DFT results

Task: estimate the r²SCAN with HSE06 band edges result for an Au3Pt/a-ZrO2 stack (remark: a learned potential made the glass; doubtful).
Answer: hole injection barrier 2.843 eV

Q: What does r²SCAN with HSE06 band edges give for an OsRu/a-HfSiO4 stack (remark: a learned potential made the glass; doubtful)?
A: The hole injection barrier is 4.123 eV.

Task: estimate the r²SCAN with HSE06 band edges result for a crystalline Hf3TaC4/a-ZrO2 stack, with 4.5 interfacial O atoms per nm² (remark: a learned potential made the glass; doubtful).
Answer: hole injection barrier 4.386 eV

Task: estimate the r²SCAN with HSE06 band edges result for an Os3Hf/a-Al2O3 stack (remark: a learned potential made the glass; doubtful).
Answer: hole injection barrier 4.36 eV

Q: What does r²SCAN with HSE06 band edges give for an Y3Ir/a-Al2O3 stack (remark: a learned potential made the glass; doubtful)?
A: The hole injection barrier is 4.952 eV.

Q: What does r²SCAN+rVV10 with HSE06 band edges give for monolayer Bi2Se3 on TaC(100) (remark: the sheet didn't stay whole; this method failed a lab check: a barrier's change between two contacts, against spectra)?
A: The hole injection barrier is 1.85 eV.

Q: What does r²SCAN with HSE06 band edges give for a Zr3Pd/a-HfO2 stack (remark: a learned potential made the glass; doubtful)?
A: The hole injection barrier is 4.379 eV.

Q: What does r²SCAN with HSE06 band edges give for crystalline NbC on amorphous ZrO2 (remark: a learned potential made the glass; doubtful)?
A: The hole injection barrier is 3.679 eV.

Q: What does r²SCAN with hybrid band edges give for the 4H-SiC/a-Sr0.6Ti0.4O1.02N0.25 interface (remark: a learned potential made the glass)?
A: The ΔEv (hole barrier) is 1.355 eV.

Q: What does r²SCAN with HSE06 band edges give for a crystalline MoTaN2/a-Al2O3 stack, with 2 interfacial O atoms per nm² (remark: a learned potential made the glass; doubtful)?
A: The hole injection barrier is 4.11 eV.

Q: What does r²SCAN with HSE06 band edges give for Hf3Tl on amorphous ZrO2 (remark: a learned potential made the glass; doubtful)?
A: The hole injection barrier is 4.17 eV.

Task: estimate the r²SCAN+rVV10 with HSE06 band edges result for PbI2 monolayer supported on Cu(110) (remark: this method failed a lab check: a barrier's change between two contacts, against spectra).
Answer: hole injection barrier 2.79 eV

Task: estimate the r²SCAN with HSE06 band edges result for a crystalline PtV/a-HfO2 stack, with 7 interfacial O atoms per nm² (remark: a learned potential made the glass; doubtful).
Answer: hole injection barrier 2.841 eV

Q: What does r²SCAN with HSE06 band edges give for Re3Ir on amorphous Al2O3 (remark: a learned potential made the glass; doubtful)?
A: The hole injection barrier is 3.947 eV.

Task: estimate the r²SCAN with hybrid band edges result for the GaN/a-Sn0.9Mg0.1O1.9 interface (remark: a learned potential made the glass).
Answer: ΔEv (hole barrier) 1.122 eV

Task: estimate the r²SCAN with HSE06 band edges result for a MoTa/a-Al2O3 stack (remark: a learned potential made the glass; doubtful).
Answer: hole injection barrier 4.47 eV